Q: What does r2SCAN+rVV10 give for monoclinic Bi2NpRb2S6 (#12)?
A: The size of the spin moment per neptunium atom with spin-orbit interaction included is 2.79 μB.

Task: estimate the r2SCAN with HSE06 band edges result for Si_B in rhombohedral AlB3Ba3O9 (#148) (under the most favorable growth conditions for the defect).
Answer: defect formation energy of the +1 charge state for EF at the valence band edge -2.55 eV, defect formation energy of the 0 charge state for EF at the valence band edge 2.67 eV and defect formation energy of the -1 charge state for EF at the valence band edge 7.16 eV